First-principles data

At the r2SCAN+rVV10 level, Mg3MnTe4 (Pmn21, #31) shows a one-dimensional r.m.s. amplitude of vibration of magnesium atoms at 0 K of 0.064 Å, a one-dimensional r.m.s. amplitude of vibration of manganese atoms at 0 K of 0.054 Å and a one-dimensional r.m.s. amplitude of vibration of tellurium atoms at 0 K of 0.045 Å.

According to DFT (r2SCAN), DyNi4Cd (F-43m) has a one-dimensional r.m.s. amplitude of vibration of dysprosium atoms at 0 K of 0.032 Å, a one-dimensional r.m.s. amplitude of vibration of nickel atoms at 0 K of 0.042 Å and a one-dimensional r.m.s. amplitude of vibration of cadmium atoms at 0 K of 0.037 Å.